Computed values

r2SCAN+rVV10 with HSE06 band edges predicts that a film of cubic SrTiO3(110) on hexagonal YSF(10-10) has a valence offset (film less substrate) of -1.37 eV and a conduction offset (film less substrate) of -1.57 eV. r2SCAN+rVV10 with HSE06 band edges predicts that a sulfur self-interstitial (S_{i}) in RbSbS2 (No. 2) (under the most favorable growth conditions for the defect) (remark: further charges may be stable) has a formation energy with Fermi level at valence band top (charge +2) of -0.39 eV, a formation energy with Fermi level at valence band top (charge +1) of 0.20 eV, a formation energy with Fermi level at valence band top (charge 0) of 0.79 eV and a formation energy with Fermi level at valence band top (charge -2) of 4.22 eV. r2SCAN meta-GGA predicts that La2Ni12P7 (P-6) has a resistivity times mean free path along worst axis of 56.9 ×10⁻¹⁶ Ω m². r2SCAN meta-GGA predicts that SrMg2O3 (No. 71) has a volume of 12.2 Å³/atom.